{"compound": "Sc2Ni2Tl", "space_group": "P4/mbm, no. 127", "method": "r2SCAN, with independent particles", "film's extinction coefficient k at 365 nm": 2.71, "film's refractive index n at 365 nm": 2.29}
{"compound": "MgHgIn", "space_group": "P-62m, no. 189", "method": "r2SCAN, with independent particles", "film's extinction coefficient k at 365 nm": 3.72, "film's refractive index n at 365 nm": 0.76}
{"compound": "TiSe2", "space_group": "P-6m2, no. 187", "method": "r2SCAN+rVV10, with independent particles", "film's extinction coefficient k at 365 nm": 1.76, "film's refractive index n at 365 nm": 3.97}
{"compound": "Ru2ZrSn", "space_group": "Fm-3m, no. 225", "method": "r2SCAN, with independent particles", "film's extinction coefficient k at 365 nm": 3.33, "film's refractive index n at 365 nm": 4.01}
{"compound": "MnI2·2H2O", "space_group": "C2/m, no. 12", "method": "r2SCAN with the gap of HSE06, with independent particles", "film's extinction coefficient k at 365 nm": 0.00, "film's refractive index n at 365 nm": 2.00}